First-principles data

## LaInGa (Imma)
r2SCAN results
average QTAIM charge of La: 1.45 e
average QTAIM charge of In: -0.77 e
average QTAIM charge of Ga: -0.68 e

## AuRhS2 (R-3m)
r2SCAN results
stiffness matrix element C11: 151 GPa
stiffness matrix element C12: 64.4 GPa
stiffness matrix element C13: 92.0 GPa
stiffness matrix element C33: 327 GPa
stiffness matrix element C44: 20.0 GPa
stiffness matrix element C14: -2.5 GPa

## Sc6Bi2SbSe3 (C2/m)
r2SCAN results
Sc–Se nearest-neighbor distance: 2.75 Å
Sc–Sb nearest-neighbor distance: 2.90 Å
Sc–Bi nearest-neighbor distance: 2.95 Å

## Ir2SnSi (Pmmn)
r2SCAN results
partial DOS of Ir 5d states at E_F per eV and Ir atom: 0.25
partial DOS of Sn 5s states at E_F per eV and Sn atom: 0.038
partial DOS of Sn 5p states at E_F per eV and Sn atom: 0.18
partial DOS of Si 3p states at E_F per eV and Si atom: 0.13

## Bi2W2O9 (110) surface (Pbcn)
r2SCAN results
remark: perhaps lowered by a distortion
specific surface energy: 0.63 J m⁻²

## Li3LaSm2Se6 (C2/m)
r2SCAN results
energy separation between the two highest valence bands: 0.14 eV

## TiNi6Ge (P4/mmm), neutral Ge-on-Ti antisite, 32-atom cell
PBEsol results
density of states within about 0.4 eV of the Fermi energy: 0.654 states/eV per atom

## α-terbium metaborate
r2SCAN results
remark: without LO-TO splitting
highest-frequency Γ mode without LO–TO splitting: 1452 1/cm

## Sr2MgBiP (Cmc2_1)
r2SCAN with spin–orbit coupling results
remark: The undoped crystal's own electrons and holes change the coefficient by 10 μV/K or more up to 10¹⁸ per cm³ at 900 K, and the second set's often at heavier doping and lower temperature too. Those values hang on the gap, and on giving electrons and holes the same relaxation time. r2SCAN usually makes a gap too narrow. HSE06 gives these bands a gap of 0.95 eV
undoped conductivity σ divided by scattering time τ at 600 K: 0.0013 ×10¹⁸ per Ω m s
undoped conductivity σ divided by scattering time τ at 900 K: 0.031 ×10¹⁸ per Ω m s

## Li10Zn4O9 (P4_2/nmc)
r2SCAN results
principal component of the electric field gradient at the zinc site: 1.60 ×10²¹ V/m²
EFG asymmetry parameter η at the Zn site: 0.04
magnitude of e²qQ/h at the Zn site: 4.71 MHz
highest nuclear quadrupole resonance frequency of zinc: 1.41 MHz

## tetragonal spinel trimanganese tetraoxide
r2SCAN+U results
saturation magnetisation μ_0M_s: 0.00 T
energy gain of the FM state over the most stable alternative spin configuration: -44 meV per magnetic atom
experimental value: saturation magnetisation = 0.274 T (body-centred tetragonal, 0 K)

## cubic barium stannate (Pm-3m), neutral Ba vacancy, Ba-rich
r2SCAN results
unrelaxed defect formation energy: 10.76 eV

## MnRu2Ir5 (I4/mmm), 99Ru Mössbauer parameters
r2SCAN results
isomeric shift of ruthenium referred to Ru metal: -0.09 mm/s
ruthenium nuclear quadrupole coupling e²Qq: -0.06 mm/s
principal component of the electric field gradient at the ruthenium site: -0.79 ×10²¹ V/m²
EFG asymmetry parameter η at the Ru site: 0.00

## Hf2V3Pt (R-3m)
HSEsol+SOC results
min. optical phonon freq. at Γ (imag. as negative): 115.7 1/cm

## MnPt4Al3 (R-3m)
r2SCAN results
modulus of elasticity in shear: 40.6 GPa
Young modulus: 113 GPa
Poisson's ratio (μ): 0.40
ρ: 13 g/cm^3
B: 180 GPa
universal elastic anisotropy (A_U): 4.9

## Au3Cu13 (Amm2), Pd-for-Au substitution (next to 2 Au and 10 Cu), 1 in 6
SOGGA results
substitutional energy: -0.30 eV

## BaAlH5 (Pna2_1), at 300 K
r2SCAN results
ω at 50% κ_ph accumulation (100 nm grains): 51 1/cm
ω at 90% κ_ph accumulation (100 nm grains): 205 1/cm

## Mg6CuIn2 (P-62m)
r2SCAN results
heat of formation: -0.11 eV per atom

## Zr3Pd2N (Cmmm)
r2SCAN results
optical dielectric constant (real part, 633 nm): 0.47
Im(ε) at 633 nm: 17

## Tm5Si2Sb2 (Cmce)
r2SCAN results
Im ε_inter at ħω = 0.5 eV: 28
Im ε_inter at ħω = 0.75 eV: 16
Im ε_inter at ħω = 1 eV: 20
Im ε_inter at ħω = 1.25 eV: 14
Im ε_inter at ħω = 1.5 eV: 13
Im ε_inter at ħω = 2 eV: 16

## CaZn2MnN16H32Cl8 (P2/m)
r2SCAN+rVV10 results
heat of formation: -0.55 eV per atom

## LiNbIrAl (110) surface (F-43m), 4.3 Å film
vdW-DF3-opt2 results
work function φ: 4.06 eV

## C18H12Br4 (P-1), at 4 GPa
HSE06+D3(BJ) results
atomic volume: 10.3 Å³ per atom

## ScAl2CON (R-3m)
r2SCAN with spin–orbit coupling results
remark: The undoped crystal's own electrons and holes change the coefficient by 10 μV/K or more up to 10¹⁹ per cm³ at 600 K and up to 10²⁰ at 900 K, and the second set's often at heavier doping and lower temperature too. Those values hang on the gap, and on giving electrons and holes the same relaxation time. r2SCAN usually makes a gap too narrow. HSE06 gives these bands a gap of 1.08 eV
undoped conductivity σ divided by scattering time τ at 300 K: 0.0013 ×10¹⁸ per Ω m s
undoped conductivity σ divided by scattering time τ at 600 K: 0.20 ×10¹⁸ per Ω m s
undoped conductivity σ divided by scattering time τ at 900 K: 1.3 ×10¹⁸ per Ω m s

## Sc2AgGe2 (P4/mbm)
r2SCAN results
stiffness matrix element C11: 155 GPa
stiffness matrix element C12: 67.4 GPa
stiffness matrix element C13: 67.5 GPa
stiffness matrix element C33: 158 GPa
stiffness matrix element C44: 73.0 GPa
stiffness matrix element C66: 64.4 GPa

## Sr2Zn3Si (Fmmm)
r2SCAN results
Zn–Si nearest-neighbor distance: 2.46 Å
Sr–Zn nearest-neighbor distance: 3.33 Å

## MgLa3Y2 (P4/mmm), -0.75% uniaxial strain along [110]
r2SCAN results
remark: doubtful: it relaxed to a cell whose proportions differ from the given one's by over 8%
min. optical phonon freq. at Γ (imag. as negative): 47.84 1/cm

## SrNiRuO6 (C2)
r2SCAN+U results
modulus of elasticity in shear: 39.4 GPa
Young modulus: 105 GPa
Poisson's ratio (μ): 0.34
ρ: 4.90 g/cm^3
B: 100 GPa
universal elastic anisotropy (A_U): 2.1

## LaNiPtSn2 (P21/m)
r2SCAN results
Ni–Sn nearest-neighbor distance: 2.52 Å
Pt–Sn nearest-neighbor distance: 2.68 Å
La–Ni nearest-neighbor distance: 2.99 Å

## AlN (aluminum nitride) (F-43m), hole carriers
HSE06 with spin–orbit coupling results
Seebeck coefficient at 600 K and a carrier concentration of 1e+18 cm⁻³: 811 μV/K
Seebeck coefficient at 600 K and a carrier concentration of 1e+19 cm⁻³: 613 μV/K
Seebeck coefficient at 600 K and a carrier concentration of 1e+20 cm⁻³: 415 μV/K
Seebeck coefficient at 600 K and a carrier concentration of 1e+21 cm⁻³: 221 μV/K

## K2NiF4-type cesium tetrachlorocadmate
r2SCAN+rVV10 shifted to the HSE06 gap results
refractive index n (λ → ∞): 1.70
high-frequency dielectric constant ε_∞: 2.88
refractive index n (λ = 589 nm): 1.72
birefringence in the long-wavelength limit: 0.007
refractive-index anisotropy at 589 nm: 0.008
Abbe's number: 39

## Y2O3 (P63/mmc)
HSE06 results
min. optical phonon freq. at Γ (imag. as negative): 41.04 1/cm